According to r²SCAN, MgTi₃C (space group Pm3̄m, no. 221) has a mean atomic volume of 15 Å³/atom. At the r2SCAN with HSE06 band edges level, Zn_In in In(SeO₃)(OH) (space group P1̄, no. 2) (site 2i at 0.31 0.69 0.49, in the growth that favours it most) (remark: further charges may be stable) shows an E_f(q = +2, EF = E_VBM) of 0.60 eV, an E_f(q = +1, EF = E_VBM) of 1.11 eV, an E_f(q = 0, EF = E_VBM) of 1.46 eV and an E_f(q = -1, EF = E_VBM) of 3.09 eV. According to r2SCAN+rVV10, Ti_Mn in V₆MnIn (space group Pm3̄, no. 200) (1 in 4) has an energy of substitution of 0.3 eV. According to r²SCAN, Na₃MoO₃F₃ (space group R3, no. 146) has a maximum phonon frequency of 937 1/cm, a highest zone-centre LO frequency of 937 1/cm, a mean vibrational frequency of 308 1/cm, a Debye temperature from the mean phonon frequency of 590 K, a width of the widest forbidden frequency range between phonon bands of 315 1/cm and a zero-point energy of 57.2 meV atom⁻¹.